First-principles data

r²SCAN predicts that La2MgCu4Ga3 (P-4m2, #115) has a spectral extent of optical hyperbolicity of 0.00 eV and an absorptive part ε2 of the interband dielectric function averaged from 800 to 2500 nm of 44.